Computed values

compound & space group & functional & calculated band gap [eV] \\
\hline
ordered Al0.5Ga0.5Te & Cm & TM & 0.9 \\